DFT results

- orthorhombic SnZnNaSb [P212121]: r²SCANh E_form -0.26 eV per atom
- orthorhombic InNi2Ac2 [Cmmm]: r2SCAN g(E_F) 0.66 per eV per atom